Simulation summary

Lu3Si5 deposited on Ge(111) | r2SCAN with HSE06 band edges | electron barrier height: 0.284 eV | hole barrier height: 0.368 eV
P63/mmc Ti(0001) on P-4m2 InGaAs2(100) [zincblende (110)] | r2SCAN+rVV10 with HSE06 band edges (remark: this method failed a lab check: a barrier's change between two metals on one substrate) | electron barrier height: -0.23 eV | hole barrier height: 0.79 eV
Al(001) contact on As-terminated GaAs(001) with Ga replaced by Zn at the interface, 1.56·10¹⁴ at./cm² | r²SCAN (remark: an idealized interface; this method failed its lab check on Si and Ge) | Schottky barrier height for electrons, φBn: 0.91 eV | p-type SBH: 0.05 eV
Y(0001) on a lithium niobate-type LiNbO3(11−20) substrate | r2SCAN+rVV10 with HSE06 band edges (remark: the interface didn't stay intact) | electron barrier height: 0.46 eV
Fm-3m TiN(100) on Pmc21 AlGaN2(010) [wurtzite (10-10)] | r2SCAN+rVV10 with HSE06 band edges (remark: this method failed a lab check: a barrier's change between two metals on one substrate) | electron barrier height: 1.82 eV | hole barrier height: 2.57 eV
Ti2In5 deposited on 6H-SiC(000-1) | r2SCAN with HSE06 band edges (remark: this method failed its lab check) | electron barrier height: 1.47 eV | hole barrier height: 1.44 eV
orthorhombic AuSn4(110) contact to cubic ZnSe(110) | r2SCAN+rVV10 with HSE06 band edges (remark: this method failed a lab check: a barrier's change between two metals on one substrate) | electron barrier height: 0.94 eV | hole barrier height: 1.40 eV
Mg5Ga2 deposited on 4H-SiC(0001) | r2SCAN with HSE06 band edges (remark: this method failed its lab check) | electron barrier height: 1.13 eV | hole barrier height: 2.00 eV
Pm-3m ScAl3(111) on P21 HfZrO4(102) [ferroelectric hafnia (210)] | r2SCAN+rVV10 with HSE06 band edges (remark: this method failed a lab check: a barrier's change between two metals on one substrate) | electron barrier height: 1.53 eV | hole barrier height: 4.19 eV
cubic LaS(100) contact to cubic BP(110) | r2SCAN+rVV10 with HSE06 band edges (remark: this method failed a lab check: a barrier's change between two metals on one substrate) | electron barrier height: 1.25 eV | hole barrier height: 0.70 eV
tetragonal MnPt(110) contact to hexagonal ZnS(10-10) [4H polytype] | r2SCAN+rVV10 with HSE06 band edges (remark: this method failed a lab check: a barrier's change between two metals on one substrate) | electron barrier height: 1.50 eV | hole barrier height: 1.94 eV
P-3m1 Sb2Te(0001) on R3m InGaZnO4(11-20) | r2SCAN+rVV10 with HSE06 band edges (remark: this method failed a lab check: a barrier's change between two metals on one substrate) | electron barrier height: 0.70 eV | hole barrier height: 2.28 eV
tetragonal NbAs(101) contact to orthorhombic YF3(010) | r2SCAN+rVV10 with HSE06 band edges (remark: this method failed a lab check: a barrier's change between two metals on one substrate) | electron barrier height: 3.45 eV | hole barrier height: 6.86 eV
cubic TbZn(100) contact to hexagonal AlN(10-10), lattice match 2 | r2SCAN+rVV10 with HSE06 band edges (remark: this method failed a lab check: a barrier's change between two metals on one substrate; 4f levels left out) | electron barrier height: 2.11 eV | hole barrier height: 3.54 eV
film of a-Mg0.6Hf0.4O1.4 on SiGe | r2SCAN with hybrid band edges (remark: a learned potential made the glass; this method failed its lab check) | CBO (Mg0.6Hf0.4O1.4 relative to SiGe): 1.997 eV | VBO (hole barrier): 3.338 eV
film of a-Si0.8In0.2O1.16N0.5 on GaN | r2SCAN with hybrid band edges (remark: a learned potential made the glass; this method failed a lab check: barrier for electrons) | CBO (Si0.8In0.2O1.16N0.5 relative to GaN): 1.518 eV